Calculated properties

With r²SCAN, we obtain for MoV<sub>12</sub>Ge<sub>3</sub> [Pmmm] (remark: metallic, and in good metals electrons carry most of the heat) a bulk over shear modulus of 2.38, a longitudinal sound speed of 6.59 km/s, a transverse sound speed of 3.42 km/s, a mean sound speed of 3.83 km/s, a Debye temperature of 480 K and a minimum lattice thermal conductivity of 1.3 W/(m K).